{"formula": "PdSb₃", "sg": "Im3̄", "xc": "r2SCAN+rVV10", "reflectance (450 nm) [%]": 53, "reflectance (550 nm) [%]": 58, "reflectance (633 nm) [%]": 60, "reflectance (650 nm) [%]": 60}
{"formula": "CaIn2Sb2", "sg": "R-3m", "xc": "r2SCAN+rVV10", "reflectance (450 nm) [%]": 47, "reflectance (550 nm) [%]": 46, "reflectance (633 nm) [%]": 43, "reflectance (650 nm) [%]": 43}
{"formula": "ordered ZrPd₂Ga₀.₅Al₀.₅", "sg": "P3̄m1", "xc": "r²SCAN", "reflectance (450 nm) [%]": 52, "reflectance (550 nm) [%]": 45, "reflectance (633 nm) [%]": 37, "reflectance (650 nm) [%]": 35}
{"formula": "TiZn2Al", "sg": "P4/mmm", "xc": "r²SCAN", "reflectance (450 nm) [%]": 44, "reflectance (550 nm) [%]": 50, "reflectance (633 nm) [%]": 48, "reflectance (650 nm) [%]": 48}